First-principles data

DFT (r2SCAN) run on Y4PtAsSe2 (space group P2/m) finished: minimum yttrium–platinum bond distance d_min = 2.81 angstrom, minimum yttrium–arsenic bond distance d_min = 2.86 angstrom, minimum yttrium–selenium bond distance d_min = 2.94 angstrom
r²SCAN+rVV10 run on Fr3Br2F (space group Cmcm) finished: energy above the convex hull = 54 meV atom⁻¹, D_calc = 5.68 g/cm3, formation energy E_f calculated with spin–orbit coupling (SOC) = -2.220 eV atom⁻¹
DFT (r2SCAN) run on FeSi (space group C2/m) finished: mean Bader charge on iron atoms = -0.18 e, mean Bader charge on silicon atoms = 0.18 e
DFT (r2SCAN) run on Nb3Cu3C (space group Fd-3m) finished: unscreened Drude plasma energy = 3.34 eV, lowest plasmon energy ħω_pl = 17.70 eV, total solar absorptance of an opaque surface = 39 %, luminous transmittance of a 10 nm thick film = 23 %, mean imaginary part of the interband dielectric function from 800 to 2500 nm = 50
r²SCAN+U and HSE06 run on Ba2MnGe2O7 (space group P-421m) (remark: signs depend on the cell's orientation) finished: piezoelectric modulus e14 = 0.09 C/m2, piezoelectric modulus e36 = -0.07 C/m2
r²SCAN+rVV10 run on Ba2GeSe2S2 (space group P21/m) (remark: without LO-TO splitting) finished: maximum zone-center phonon frequency (no LO-TO splitting) = 401 cm⁻¹
DFT (r2SCAN) run on cubic double perovskite Ba2CaMoO6 finished: minimum molybdenum–oxygen bond distance d_min = 1.92 angstrom, minimum calcium–oxygen bond distance d_min = 2.28 angstrom, minimum barium–oxygen bond distance d_min = 2.97 angstrom
the Bethe-Salpeter equation (on r²SCAN's bands) run on GeNb2O6 (space group C2/c) finished: Eb^BSE (lowest singlet exciton) = 0.303 eV, singlet–triplet energy gap ΔEST = 67.2 meV, first bright exciton's oscillator strength in its most strongly absorbed polarisation = 4.1 per nm³, total oscillator strength per unit volume of the lowest-energy bright exciton = 1.36 per nm³, splitting between the lowest singlet and the first non-dark singlet = 0.000 meV, splitting between the lowest singlet and the lowest bright exciton = 0.000 meV
r²SCAN+U run on BaFe2(P2O7)2 (space group C2/c), temp. 300 K finished: median free path of the heat carriers = 5.2 nm, median phonon group velocity (heat-carrying modes) = 2.3 km s⁻¹, κ-weighted median phonon relaxation time = 2.4 ps
a dielectric-dependent hybrid with spin–orbit coupling run on BiScO3/Sr0.5Pb0.5Zr0.25Ti0.75O3 interface, coherently strained to (001)-oriented BiScO3 (remark: this method failed a lab check: barrier for electrons) finished: conduction band offset of Sr0.5Pb0.5Zr0.25Ti0.75O3 with respect to BiScO3 = -0.766 eV
r²SCAN with HSE06 band edges run on LaBiCu2O2Se2 (space group P4mm), F on Se's site, site 1b at 0.5 0.5 0.82, in the growth that favours it most finished: charge-state +1 formation energy (EF at the VB maximum) = 0.96 eV, charge-state 0 formation energy (EF at the VB maximum) = 1.97 eV, charge-state -1 formation energy (EF at the VB maximum) = 3.28 eV
r²SCAN and r²SCAN+rVV10 run on MgAl2TeSe3 (space group P1) finished: largest electro-optic tensor element rij = 2.85 pm/V, maximum electro-optic figure of merit n³r = 35.8 pm/V, maximum electro-optic figure of merit n³r/ε (ε along the field) = 4.55 pm/V
DFT (r2SCAN) run on BaCo2Ge2 (space group I4/mmm), (101) surface, top layer Ge, then Co finished: γ_surf = 1.08 J/m2
hybrid DFT (HSE06) run on monoclinic HfO2, complex of Mg substituting for Hf and F substituting for O (remark: the host may rearrange around F_O–Mg_Hf(+1)) finished: metastable (+/0) charge transition level above the VBM = 1.40 eV, metastable (+/0) charge transition level below the CBM = 4.29 eV
DFT (r2SCAN) run on LaMg14Al (space group Amm2) (remark: metallic, and in good metals electrons carry most of the heat) finished: B/G = 3.99, P-wave velocity VP = 4.83 km s⁻¹, transverse speed of sound = 2.09 km s⁻¹, mean sound velocity vm = 2.37 km s⁻¹, Debye temperature θD = 246 K, glass limit of κ_lat = 0.61 W/m·K
DFT (r2SCAN) run on Cd2Zn3Se2Te3 (space group Cm) finished: mean atomic volume = 28.6 A^3/atom